rhombohedral NbLiP2 (R-3m, no. 166); PET-MAD-S 1.6 (machine-learned potential); unit-cell volume (hexagonal axes) 204.4 Å³; number of formula units Z 3; volume per atom 17.03 Å³
rhombohedral Pb2SeTe (R-3m, no. 166); DFT-PBE; unit-cell volume (hexagonal axes) 397.7 Å³; number of formula units Z 3
Bi2ZnO5 (Pbca); DFT-r2SCAN; unit-cell volume (64 atoms) 892.2 Å³; volume per atom 13.94 Å³
tetragonal OsSc2 (I4/mmm, no. 139); DFT-PBE; unit-cell volume (Z = 2) 122.0 Å³
cubic Ag4BrCl3 (Pm-3m, no. 221); DFT-PBE; unit-cell volume (8 atoms) 182.2 Å³
rhombohedral Sn2InAu (R3m, no. 160); DFT-r2SCAN; unit-cell volume (hexagonal axes) 319.5 Å³; number of atoms in the cell 12
Li2LaAtO6 (R-3); DFT-r2SCAN; unit-cell volume (hexagonal axes, Z = 3) 400.2 Å³
CoO2 (C2/m); r2SCAN+U+rVV10; unit-cell volume (6 atoms) 59.52 Å³; volume per atom 9.920 Å³